HISS run on KMgSbCl6 in P312, (11-20) surface, 10.0 Å film finished: computed smallest valence-to-conduction band gap at the same k-point = 4.616 eV